With r2SCAN+U, we obtain for Fe4SrO7 (space group #162) a G of 37 GPa and a tensile modulus of 102 GPa.
Calculations on TlMgO6Br (space group #149) with MACE-MPA-0 (machine-learned potential) yield a G_VRH of 41.20 GPa, a Young's modulus (Voigt–Reuss–Hill average) of 109.8 GPa, an elastic constant C11 of 186.3 GPa, an elastic constant C12 of 89.92 GPa, an elastic constant C13 of 72.16 GPa and an elastic constant C33 of 149.8 GPa.
With DFT (r2SCAN), we obtain for Pt4Ti3Sb4 (space group #121) a stiffness matrix element C11 of 185 GPa, a stiffness matrix element C12 of 111 GPa, a stiffness matrix element C13 of 108 GPa, a stiffness matrix element C33 of 180 GPa, a stiffness matrix element C44 of 59.5 GPa and a stiffness matrix element C66 of 66.0 GPa.
With DFT (r2SCAN), we obtain for Zr7Sr2O16 (space group #148) an energy above the ground-state hull of 0.0 meV/atom, an E_coh of 7.24 eV atom⁻¹ and a density of 5.57 g/cm^3.
With rev-vdW-DF2, we obtain for AgCuN2C2O2 (space group #2) (P-1 order with 0% unlike pairs) a D(E) averaged from about 0.4 eV below to about 0.4 eV above E_F of 0.250 states/eV per atom and an energy relative to the ordered C2/m structure of 54.54 meV/atom.
Calculations on a 2D form of Po3Bi2 (two layers, turned 180°, Po over Po) with DFT-LDA yield an adhesion energy between the two layers of 0.202 J m-2.
Calculations on ζ-diniobium pentoxide with DFT (r2SCAN) yield a density of 5.22 g/cm^3, a ΔE vs. competing phases of -75 meV/atom and an E_coh of 6.76 eV atom⁻¹. Experiment gives Nb2O5 (C2/c) a density of 5.29 g/cm³ (B, X-ray). Experiment gives Nb2O5 (phase not stated) a cohesive energy of 6.85 eV per atom (atomization enthalpy at 298 K, from measured heats, thermochemical cycle).
Calculations on Cu4AlTa (space group #216) with DFT (r2SCAN) yield a D(E) averaged from about 0.2 eV below to about 0.2 eV above E_F of 0.849 states/eV per atom.
With r2SCAN+rVV10, we obtain for ordered LaSb0.8P0.2 (space group #139) a computed bandgap energy of 0.0 eV.
Calculations on Sc3Ni7B2 (space group P63/mmc) with DFT (r2SCAN) yield a mean Bader charge on scandium atoms of 1.55 e, a mean Bader charge on nickel atoms of -0.57 e and a mean Bader charge on boron atoms of -0.31 e.
With r2SCAN+U, we obtain for Mn2NiBi3O9 (space group #15) a Bi 6s partial density of states at the Fermi level per eV per Bi atom of 0.002, a Bi 6p partial density of states at the Fermi level per eV per Bi atom of 0.005, a Ni 3d partial density of states at the Fermi level per eV per Ni atom of 0.042, a Mn 3d partial density of states at the Fermi level per eV per Mn atom of 0.22 and an O 2p partial density of states at the Fermi level per eV per O atom of 0.057.
With DFT (PBEsol), we obtain for TiSrF5 (space group #15) (at 6 GPa) a net magnetization of 0.1 μB per atom.
Calculations on Hf3Mn2Fe7 (space group R-3m) with DFT (r2SCAN) yield a stiffness matrix element C11 of 256 GPa, a stiffness matrix element C12 of 85.6 GPa, a stiffness matrix element C13 of 58.5 GPa, a stiffness matrix element C33 of 277 GPa, a stiffness matrix element C44 of 65.0 GPa and a stiffness matrix element C14 of 3.8 GPa.
With hybrid DFT (HSE06), we obtain for a (100)-oriented BiCa4Te2Br surface (space group #139) (15.7 Å film) a mean nearest-neighbour distance of 3.111 angstrom, a geometric slab thickness excluding atomic radii of 12.96 angstrom and a shortest interatomic contact of 3.032 angstrom.
With SG4, we obtain for Nb3V4 (space group #166) an average volume per atom of 15 Å3/atom.
Calculations on AgOsTaO6 (space group #149) with MACE-MPA-0 (machine-learned potential) yield a compression modulus of 60 GPa.
With DFT (r2SCAN), we obtain for Cu2CaS2 (space group #164) an energy above the ground-state hull of 17 meV/atom, an E_coh of 4.26 eV atom⁻¹ and a density of 4.49 g/cm^3.
With a fit to the RPA's screening (on r2SCAN's bands), we obtain for GaInS3 (space group #36) an inverse screening length μ of 1.26 Å⁻¹.
With r2SCAN+U shifted to the HSE06 gap, we obtain for cobaltous chromate (space group #62) a computed onset energy in excess of the band gap E_g of 0.12 eV, a photon energy hν at the 10 per micron onset of direct absorption of 2.94 eV, a direct absorption coefficient at 589 nm of 0.00 per μm and an ideal solar cell efficiency for a 0.5 μm thick absorber with direct absorption only of 11.0 %.
Calculations on In2Ru8Sc5Hf (space group #10) with PET-OMat-S (machine-learned potential) yield a G_VRH of 62.06 GPa, a Young's modulus (Voigt–Reuss–Hill average) of 163.8 GPa, a maximum zone-centre vibrational frequency of the computational cell of 262.5 cm⁻¹, an energy of mixing ΔE_mix (reference states: Hf3Ru4In and Sc3Ru4In, both in space group R-3m) of -10.43 meV/atom, an isotropic Poisson ratio (VRH) of 0.320 and a longitudinal wave speed c_L in a polycrystal of 5.106 km s⁻¹.
Calculations on PtRhMn2 (space group #123) with DFT (r2SCAN) yield a Mn 3d partial density of states at the Fermi level per eV per Mn atom of 0.49, a Rh 4d partial density of states at the Fermi level per eV per Rh atom of 1.45 and a Pt 5d partial density of states at the Fermi level per eV per Pt atom of 0.66.
Calculations on Ta12LiO12 (space group #123) with DFT (PBEsol) yield a G of 173 GPa and a tensile modulus of 429 GPa.
Calculations on the 99Ru Mössbauer effect in PtRh6Ru2 (space group #12) with DFT (r2SCAN) yield a Ru Mössbauer isomer shift with respect to ruthenium metal of -0.13 mm/s, a Mössbauer quadrupole coupling of ruthenium of 0.04 mm/s, a main component V_zz of the EFG tensor at Ru of 0.49 ×10²¹ V/m² and a η of the EFG at Ru of 0.85.
Calculations on AuCs4I3 (space group #65) with r2SCAN+rVV10 yield an energy above the ground-state hull of 66 meV/atom, an E_coh of 2.78 eV atom⁻¹, a density of 4.27 g/cm^3 and a SOC-corrected formation energy of -1.340 eV atom⁻¹.